Simulation summary

monoclinic Dy2O3 in C2/m, no. 12 by r²SCAN -> average ion-clamped dielectric constant 4.10, average total dielectric constant (electronic + ionic) 21.6, average polar optical phonon (POP) energy 61 meV, average phonon energy 37 meV [lab value: Dy2O3 (bixbyite, Ia-3): static permittivity 11 (approximate value); Dy2O3 (phase not stated): electronic permittivity 3.42 (optical-region permittivity, evaporated thin film, amorphous or polycrystalline)]
Cu2GaAlTe4 in I-42m, no. 121 by r2SCAN+rVV10 and r2SCAN -> average ion-clamped dielectric constant 10.16
Ge(TeO3)2 in P21/c by r²SCAN -> average ion-clamped dielectric constant 3.70, average total dielectric constant (electronic + ionic) 8.2, average polar optical phonon (POP) energy 62 meV, average phonon energy 48 meV
CaSc2Se4 in P2/m by r²SCAN -> average ion-clamped dielectric constant 6.90, average total dielectric constant (electronic + ionic) 15.9, average polar optical phonon (POP) energy 35 meV, average phonon energy 20 meV